Simulation summary

When ScTaRu (Cmcm) is calculated with DFT-r2SCAN, the absorption of a small sphere in water (400 to 700 nm) is 12 μm²/μm³ and the absorption of a small sphere in water (700 to 1350 nm) is 4.4 μm²/μm³. When HfNi15Si4 (P4/mmm) is calculated with DFT-r2SCAN, the absorption of a small sphere in water (400 to 700 nm) is 16 μm²/μm³ and the absorption of a small sphere in water (700 to 1350 nm) is 2.6 μm²/μm³. We ran DFT-r2SCAN on EuPdAl4Si2 (P4/mmm) and found that its absorption of a small sphere in water (400 to 700 nm) is 11 μm²/μm³ and its absorption of a small sphere in water (700 to 1350 nm) is 5.3 μm²/μm³. We ran r²SCAN+rVV10 on SrScBi (I4/mmm) and found that its absorption of a small sphere in water (400 to 700 nm) is 9.9 μm²/μm³ and its absorption of a small sphere in water (700 to 1350 nm) is 6.8 μm²/μm³. We ran DFT-r2SCAN on Sc2Rh3Ir3 (Pmmm) and found that its absorption of a small sphere in water (400 to 700 nm) is 14 μm²/μm³ and its absorption of a small sphere in water (700 to 1350 nm) is 2.2 μm²/μm³. We ran DFT-r2SCAN on MgAu2Ga3 (Immm) and found that its absorption of a small sphere in water (400 to 700 nm) is 11 μm²/μm³ and its absorption of a small sphere in water (700 to 1350 nm) is 2.9 μm²/μm³. We ran DFT-r2SCAN on Ca2Ir2Sn2B (C2/m) and found that its absorption of a small sphere in water (400 to 700 nm) is 18 μm²/μm³ and its absorption of a small sphere in water (700 to 1350 nm) is 7.3 μm²/μm³. We ran DFT-r2SCAN on Mg3InGa12 (P4/mmm) and found that its absorption of a small sphere in water (400 to 700 nm) is 3.1 μm²/μm³ and its absorption of a small sphere in water (700 to 1350 nm) is 0.76 μm²/μm³. We ran DFT-r2SCAN on Rh2GaAl (Pmma) and found that its absorption of a small sphere in water (400 to 700 nm) is 16 μm²/μm³ and its absorption of a small sphere in water (700 to 1350 nm) is 7.6 μm²/μm³. We ran DFT-r2SCAN on LaYCu (I4mm) and found that its absorption of a small sphere in water (400 to 700 nm) is 23 μm²/μm³ and its absorption of a small sphere in water (700 to 1350 nm) is 4.8 μm²/μm³. We ran DFT-r2SCAN on Mg8RhAg2 (Immm) and found that its absorption of a small sphere in water (400 to 700 nm) is 15 μm²/μm³ and its absorption of a small sphere in water (700 to 1350 nm) is 4.2 μm²/μm³. We ran DFT-r2SCAN on LaAu4Ge (Cmcm) and found that its absorption of a small sphere in water (400 to 700 nm) is 21 μm²/μm³ and its absorption of a small sphere in water (700 to 1350 nm) is 5.4 μm²/μm³. We ran DFT-r2SCAN on CaYRh2Ga (Imm2) and found that its absorption of a small sphere in water (400 to 700 nm) is 17 μm²/μm³ and its absorption of a small sphere in water (700 to 1350 nm) is 6.4 μm²/μm³. We ran r²SCAN+rVV10 on HgSnAs2 (I-42d) and found that its absorption of a small sphere in water (400 to 700 nm) is 11 μm²/μm³ and its absorption of a small sphere in water (700 to 1350 nm) is 3.5 μm²/μm³. When Sr3In9Ga2 (Immm) is calculated with DFT-r2SCAN, the absorption of a small sphere in water (400 to 700 nm) is 12 μm²/μm³ and the absorption of a small sphere in water (700 to 1350 nm) is 3.7 μm²/μm³. When LaY3Cu4 (P4/mmm) is calculated with DFT-r2SCAN, the absorption of a small sphere in water (400 to 700 nm) is 24 μm²/μm³ and the absorption of a small sphere in water (700 to 1350 nm) is 7.0 μm²/μm³. When La6CuGa5 (Cmmm) is calculated with DFT-r2SCAN, the absorption of a small sphere in water (400 to 700 nm) is 17 μm²/μm³ and the absorption of a small sphere in water (700 to 1350 nm) is 3.9 μm²/μm³. We ran DFT-r2SCAN on FeAu (P4/mmm) and found that its absorption of a small sphere in water (400 to 700 nm) is 24 μm²/μm³ and its absorption of a small sphere in water (700 to 1350 nm) is 4.2 μm²/μm³. We ran DFT-r2SCAN on Fe5Al3 (Cmmm) and found that its absorption of a small sphere in water (400 to 700 nm) is 18 μm²/μm³ and its absorption of a small sphere in water (700 to 1350 nm) is 7.9 μm²/μm³. When Ca3Ni2Si3 (Cmcm) is calculated with DFT-r2SCAN, the absorption of a small sphere in water (400 to 700 nm) is 24 μm²/μm³ and the absorption of a small sphere in water (700 to 1350 nm) is 7.7 μm²/μm³. We ran DFT-r2SCAN on Nb3VRu (C2/m) and found that its absorption of a small sphere in water (400 to 700 nm) is 10 μm²/μm³ and its absorption of a small sphere in water (700 to 1350 nm) is 3.3 μm²/μm³. We ran r²SCAN+rVV10 on AgSn2SbTe4 (P2/m) and found that its absorption of a small sphere in water (400 to 700 nm) is 11 μm²/μm³ and its absorption of a small sphere in water (700 to 1350 nm) is 2.9 μm²/μm³. When CaLa2Rh4Ga3 (P-4m2) is calculated with DFT-r2SCAN, the absorption of a small sphere in water (400 to 700 nm) is 14 μm²/μm³ and the absorption of a small sphere in water (700 to 1350 nm) is 5.8 μm²/μm³. When V2CoIr (P4/mmm) is calculated with DFT-r2SCAN, the absorption of a small sphere in water (400 to 700 nm) is 8.1 μm²/μm³ and the absorption of a small sphere in water (700 to 1350 nm) is 3.3 μm²/μm³.